Computed values

Within r²SCAN+rVV10, Ca4 Mg1 Se5 [R-3m] (300 K) is found to have a median mean free path Λ of thermal energy carriers of 17 nm, a median phonon group velocity (heat-carrying modes) of 2.4 km/s and a τ_median of heat-conducting phonons of 7.7 ps.
Within r²SCAN+U, Cu1 Mn1 O2 [C2/m] (600 K) is found to have a median mean free path Λ of thermal energy carriers of 25 nm, a median phonon group velocity (heat-carrying modes) of 3.6 km/s and a τ_median of heat-conducting phonons of 6.3 ps.
Within r2SCAN, Ba1 C4 Mg3 O12 [R32] (300 K) is found to have a median mean free path Λ of thermal energy carriers of 7.5 nm, a median phonon group velocity (heat-carrying modes) of 2.6 km/s and a τ_median of heat-conducting phonons of 3.2 ps.
Within r2SCAN, Bi1 O9 P3 [P21/c] (600 K) is found to have a median mean free path Λ of thermal energy carriers of 6.1 nm and a median phonon group velocity (heat-carrying modes) of 2.0 km/s.
Within r2SCAN, Rb10 Sn12 Sr1 [I-43m] (300 K) is found to have a median mean free path Λ of thermal energy carriers of 30 nm, a median phonon group velocity (heat-carrying modes) of 1.3 km/s and a τ_median of heat-conducting phonons of 21 ps.
Na3Y2ScSe6 [C2/m] (at 300 K) was studied in r²SCAN+rVV10, where its median mean free path Λ of thermal energy carriers equals 18 nm, its median phonon group velocity (heat-carrying modes) equals 2.0 km/s and its τ_median of heat-conducting phonons equals 9.2 ps.
Ga2 S1 Se2 [I41md] (300 K) was studied in r²SCAN+rVV10, where its median mean free path Λ of thermal energy carriers equals 41 nm, its median phonon group velocity (heat-carrying modes) equals 2.0 km/s and its τ_median of heat-conducting phonons equals 19 ps.
Within r²SCAN+U, La1 Mn1 O4 [I41/amd] (300 K) is found to have a median mean free path Λ of thermal energy carriers of 38 nm, a median phonon group velocity (heat-carrying modes) of 3.3 km/s and a τ_median of heat-conducting phonons of 12 ps.
As1 O4 Ru1 [I41md] (600 K) was studied in r2SCAN, where its median mean free path Λ of thermal energy carriers equals 16 nm, its median phonon group velocity (heat-carrying modes) equals 4.2 km/s and its τ_median of heat-conducting phonons equals 3.2 ps.
Ag4 Ge2 Mn1 S7 [Cc] (300 K) was studied in r2SCAN, where its median mean free path Λ of thermal energy carriers equals 21 nm, its median phonon group velocity (heat-carrying modes) equals 1.5 km/s and its τ_median of heat-conducting phonons equals 10 ps.
Within r²SCAN+rVV10, As3 In4 P1 [Pmm2] (300 K) is found to have a median mean free path Λ of thermal energy carriers of 700 nm, a median phonon group velocity (heat-carrying modes) of 2.3 km/s and a τ_median of heat-conducting phonons of 310 ps.
Within r²SCAN+U, Mn1 O7 P2 Zn1 [P21/c] (600 K) is found to have a median mean free path Λ of thermal energy carriers of 10 nm, a median phonon group velocity (heat-carrying modes) of 3.3 km/s and a τ_median of heat-conducting phonons of 2.8 ps.
As1 Mg1 Ni2 O6 [P1] (300 K) was studied in r²SCAN+U, where its median mean free path Λ of thermal energy carriers equals 61 nm, its median phonon group velocity (heat-carrying modes) equals 4.1 km/s and its τ_median of heat-conducting phonons equals 13 ps.
In3 Ir1 [Pnma] (600 K) was studied in r2SCAN, where its median mean free path Λ of thermal energy carriers equals 12 nm, its median phonon group velocity (heat-carrying modes) equals 1.9 km/s and its τ_median of heat-conducting phonons equals 5.6 ps.
Within r²SCAN+U, NdFeO3 [Pnma] (at 300 K) is found to have a median mean free path Λ of thermal energy carriers of 55 nm, a median phonon group velocity (heat-carrying modes) of 3.1 km/s and a τ_median of heat-conducting phonons of 17 ps.
Within r²SCAN+rVV10, Ba2 Ca2 O1 P2 [I4/mmm] (300 K) is found to have a median mean free path Λ of thermal energy carriers of 60 nm, a median phonon group velocity (heat-carrying modes) of 2.6 km/s and a τ_median of heat-conducting phonons of 22 ps.
Within r²SCAN+rVV10, In3 S8 Ti1 Y3 [R-3m] (300 K) is found to have a median mean free path Λ of thermal energy carriers of 2.2 nm, a median phonon group velocity (heat-carrying modes) of 1.7 km/s and a τ_median of heat-conducting phonons of 1.3 ps.
Sn3GeO8 [Immm] (at 300 K) was studied in r2SCAN, where its median mean free path Λ of thermal energy carriers equals 65 nm, its median phonon group velocity (heat-carrying modes) equals 3.7 km/s and its τ_median of heat-conducting phonons equals 16 ps.
Within r²SCAN+rVV10, As1 Cd1 P1 Sn1 [I212121] (300 K) is found to have a median mean free path Λ of thermal energy carriers of 310 nm, a median phonon group velocity (heat-carrying modes) of 2.2 km/s and a τ_median of heat-conducting phonons of 140 ps.
Within r²SCAN+rVV10, α-ZrNBr (600 K) is found to have a median mean free path Λ of thermal energy carriers of 5.0 nm, a median phonon group velocity (heat-carrying modes) of 3.1 km/s and a τ_median of heat-conducting phonons of 1.8 ps.
O6 Pt2 Sn1 [C2/m] (300 K) was studied in r²SCAN+rVV10, where its median mean free path Λ of thermal energy carriers equals 95 nm, its median phonon group velocity (heat-carrying modes) equals 3.8 km/s and its τ_median of heat-conducting phonons equals 24 ps.
antiperovskite Sc3InN (300 K) was studied in r2SCAN, where its median mean free path Λ of thermal energy carriers equals 33 nm, its median phonon group velocity (heat-carrying modes) equals 2.5 km/s and its τ_median of heat-conducting phonons equals 14 ps.
Within r2SCAN, Na4 P3 [Cmcm] (300 K) is found to have a median mean free path Λ of thermal energy carriers of 6.8 nm, a median phonon group velocity (heat-carrying modes) of 2.6 km/s and a τ_median of heat-conducting phonons of 2.7 ps.
Within r2SCAN, hexagonal perovskite Ba5Nb4O15 (300 K) is found to have a median mean free path Λ of thermal energy carriers of 22 nm, a median phonon group velocity (heat-carrying modes) of 2.6 km/s and a τ_median of heat-conducting phonons of 6.9 ps.
As1 Ba2 N1 Zn1 [P21/m] (300 K) was studied in r²SCAN+rVV10, where its median mean free path Λ of thermal energy carriers equals 25 nm, its median phonon group velocity (heat-carrying modes) equals 1.9 km/s and its τ_median of heat-conducting phonons equals 12 ps.
S3 Sr1 Te1 [Pna21] (300 K) was studied in r²SCAN+rVV10, where its median mean free path Λ of thermal energy carriers equals 7.1 nm, its median phonon group velocity (heat-carrying modes) equals 1.6 km/s and its τ_median of heat-conducting phonons equals 3.4 ps.
Ge1 Na1 Nb1 O5 [P21/c] (300 K) was studied in r2SCAN, where its median mean free path Λ of thermal energy carriers equals 12 nm, its median phonon group velocity (heat-carrying modes) equals 2.7 km/s and its τ_median of heat-conducting phonons equals 3.7 ps.
Ba2MnNbO6 [I4/mmm] (at 300 K) was studied in r²SCAN+U, where its median mean free path Λ of thermal energy carriers equals 21 nm, its median phonon group velocity (heat-carrying modes) equals 3.1 km/s and its τ_median of heat-conducting phonons equals 7.2 ps.
Within r2SCAN, Ga2 O5 Zn2 [R3m] (600 K) is found to have a median mean free path Λ of thermal energy carriers of 10 nm, a median phonon group velocity (heat-carrying modes) of 2.9 km/s and a τ_median of heat-conducting phonons of 3.2 ps.
Within r²SCAN+U, Ni5 O8 [C2/m] (600 K) is found to have a median mean free path Λ of thermal energy carriers of 50 nm, a median phonon group velocity (heat-carrying modes) of 3.9 km/s and a τ_median of heat-conducting phonons of 11 ps.
Within r²SCAN+rVV10, Cl7 Dy2 Rb1 [Pnma] (300 K) is found to have a median mean free path Λ of thermal energy carriers of 7.0 nm, a median phonon group velocity (heat-carrying modes) of 1.7 km/s and a τ_median of heat-conducting phonons of 4.1 ps.
C1 Ca1 N2 [R-3m] (600 K) was studied in r2SCAN, where its median mean free path Λ of thermal energy carriers equals 8.5 nm, its median phonon group velocity (heat-carrying modes) equals 4.0 km/s and its τ_median of heat-conducting phonons equals 1.9 ps.